Calculated properties

At the an estimate of Ce³⁺'s light (r2SCAN+U ΔSCF and a learned potential's force constants) level, LiYI4 (P2/m) shows an estimated Stokes shift of Ce³⁺ of 0.21 eV and an estimated width of each of Ce³⁺'s two emission bands at 300 K of 177 meV.